DFT results

When holes in CdZnTeSe in Cc is calculated with HSE06+SOC, the highest power factor over relaxation time (300 K) is 5.5 ×10¹⁰ W/(m K² s), the highest power factor over relaxation time (600 K) is 18 ×10¹⁰ W/(m K² s) and the highest power factor over relaxation time (900 K) is 33 ×10¹⁰ W/(m K² s).
When n-type carriers in monoclinic ordered MgSiAs0.5P1.5 in C2 is calculated with r2SCAN+SOC, the highest power factor over relaxation time (with a coefficient of at least 100 microvolt per K, 300 K) is 2.5 ×10¹⁰ W/(m K² s), the highest power factor over relaxation time (with a coefficient of at least 100 microvolt per K, 600 K) is 12 ×10¹⁰ W/(m K² s) and the highest power factor over relaxation time (with a coefficient of at least 100 microvolt per K, 900 K) is 37 ×10¹⁰ W/(m K² s).
When hole-type charge carriers in monoclinic C5H4Cl2Cu3N3 in P21/m is calculated with HSE06+SOC (remark: The holes are so heavy that they may hop rather than move in bands, which the calculation assumes), the highest power factor over relaxation time (300 K) is 8.7 ×10¹⁰ W/(m K² s), the highest power factor over relaxation time (600 K) is 6.8 ×10¹⁰ W/(m K² s) and the highest power factor over relaxation time (900 K) is 5.5 ×10¹⁰ W/(m K² s).
When n-type carriers in tetragonal Cd2CuGaSe4 in I-42m is calculated with HSE06+SOC, the highest power factor over relaxation time (300 K) is 1.3 ×10¹⁰ W/(m K² s), the highest power factor over relaxation time (600 K) is 3.6 ×10¹⁰ W/(m K² s) and the highest power factor over relaxation time (900 K) is 6.5 ×10¹⁰ W/(m K² s).
We ran r2SCAN+SOC on hole-type charge carriers in trigonal Cu2MgS2 in P-3m1 and found that its highest power factor over relaxation time (300 K) is 13 ×10¹⁰ W/(m K² s), its highest power factor over relaxation time (600 K) is 29 ×10¹⁰ W/(m K² s) and its highest power factor over relaxation time (900 K) is 58 ×10¹⁰ W/(m K² s).
We ran r2SCAN+SOC on n-type carriers in triclinic B2Cd2O5 in P-1 and found that its highest power factor over relaxation time (300 K) is 2.8 ×10¹⁰ W/(m K² s), its highest power factor over relaxation time (600 K) is 7.6 ×10¹⁰ W/(m K² s) and its highest power factor over relaxation time (900 K) is 14 ×10¹⁰ W/(m K² s).
We ran r2SCAN+SOC on holes in Ag3SF in R3 (remark: The undoped crystal's own electrons and holes change the coefficient by 10 μV/K or more up to 10¹⁸ per cm³ at 600 K and up to 10¹⁹ at 900 K, and the second set's often at heavier doping and lower temperature too. Those values, of which some even have their sign reversed, hang on the gap, and on giving electrons and holes the same relaxation time. r2SCAN usually makes a gap too narrow. HSE06 gives these bands a gap of 1.43 eV) and found that its highest power factor over relaxation time (with a coefficient of at least 100 microvolt per K, 300 K) is 16 ×10¹⁰ W/(m K² s).
We ran HSE06+SOC on n-type carriers in tetragonal Br6TeTl2 in P4/mnc and found that its highest power factor over relaxation time (300 K) is 7.3 ×10¹⁰ W/(m K² s), its highest power factor over relaxation time (600 K) is 18 ×10¹⁰ W/(m K² s) and its highest power factor over relaxation time (900 K) is 24 ×10¹⁰ W/(m K² s).
When holes in Cu3AsSeS3 in Cm is calculated with r2SCAN+SOC (remark: The undoped crystal's own electrons and holes change the coefficient by 10 μV/K or more up to 10²⁰ per cm³ at 300 K, up to 10²¹ at 600 K and up to 10²¹ at 900 K, and the second set's often at heavier doping and lower temperature too. Those values hang on the overlap, and on giving electrons and holes the same relaxation time. r2SCAN can close a real gap. HSE06 gives these bands a gap of 0.39 eV), the highest power factor over relaxation time (300 K) is 13 ×10¹⁰ W/(m K² s), the highest power factor over relaxation time (600 K) is 39 ×10¹⁰ W/(m K² s) and the highest power factor over relaxation time (900 K) is 54 ×10¹⁰ W/(m K² s).
When electrons in CuAl3Se5 in P1 is calculated with HSE06+SOC, the highest power factor over relaxation time (with a coefficient of at least 100 microvolt per K, 300 K) is 2.4 ×10¹⁰ W/(m K² s).
We ran r2SCAN+SOC on electrons in AgO in I41/a (remark: The undoped crystal's own electrons and holes change the coefficient by 10 μV/K or more up to 10¹⁹ per cm³ at 300 K, up to 10²⁰ at 600 K and up to 10²¹ at 900 K, and the second set's often at heavier doping and lower temperature too. Those values hang on the gap, and on giving electrons and holes the same relaxation time. r2SCAN usually makes a gap too narrow. HSE06 gives these bands a gap of 0.89 eV) and found that its highest power factor over relaxation time (300 K) is 25 ×10¹⁰ W/(m K² s), its highest power factor over relaxation time (600 K) is 41 ×10¹⁰ W/(m K² s) and its highest power factor over relaxation time (900 K) is 42 ×10¹⁰ W/(m K² s).
When hole-type charge carriers in rhombohedral C18H6Mg3O12 in R-3 is calculated with r2SCAN+SOC (remark: The holes are so heavy that they may hop rather than move in bands, which the calculation assumes), the highest power factor over relaxation time (300 K) is 6.3 ×10¹⁰ W/(m K² s), the highest power factor over relaxation time (600 K) is 8.5 ×10¹⁰ W/(m K² s) and the highest power factor over relaxation time (900 K) is 10 ×10¹⁰ W/(m K² s).
We ran HSE06+SOC on hole-type charge carriers in double perovskite Ba2CaO6Te and found that its highest power factor over relaxation time (300 K) is 33 ×10¹⁰ W/(m K² s), its highest power factor over relaxation time (600 K) is 54 ×10¹⁰ W/(m K² s) and its highest power factor over relaxation time (900 K) is 61 ×10¹⁰ W/(m K² s).
We ran r2SCAN+SOC on hole-type charge carriers in monoclinic GeIr2Se5 in P2/m (remark: The undoped crystal's own electrons and holes change the coefficient by 10 μV/K or more up to 10¹⁸ per cm³ at 600 K and up to 10¹⁹ at 900 K, and the second set's often at heavier doping and lower temperature too. Those values, of which some even have their sign reversed, hang on the gap, and on giving electrons and holes the same relaxation time. r2SCAN usually makes a gap too narrow. HSE06 gives these bands a gap of 1.30 eV) and found that its highest power factor over relaxation time (300 K) is 15 ×10¹⁰ W/(m K² s), its highest power factor over relaxation time (600 K) is 21 ×10¹⁰ W/(m K² s) and its highest power factor over relaxation time (900 K) is 27 ×10¹⁰ W/(m K² s).
We ran HSE06+SOC on n-type carriers in orthorhombic B4H16KY in Cmcm and found that its highest power factor over relaxation time (300 K) is 8.3 ×10¹⁰ W/(m K² s), its highest power factor over relaxation time (600 K) is 18 ×10¹⁰ W/(m K² s) and its highest power factor over relaxation time (900 K) is 21 ×10¹⁰ W/(m K² s).
When hole-type charge carriers in cubic Cl3CsSn in Pm-3m is calculated with r2SCAN+SOC (remark: The undoped crystal's own electrons and holes change the coefficient by 10 μV/K or more up to 10¹⁸ per cm³ at 900 K, and the second set's often at heavier doping and lower temperature too. Those values hang on the gap, and on giving electrons and holes the same relaxation time. r2SCAN usually makes a gap too narrow. HSE06 gives these bands a gap of 0.81 eV), the highest power factor over relaxation time (300 K) is 1.0 ×10¹⁰ W/(m K² s), the highest power factor over relaxation time (600 K) is 2.9 ×10¹⁰ W/(m K² s) and the highest power factor over relaxation time (900 K) is 5.6 ×10¹⁰ W/(m K² s).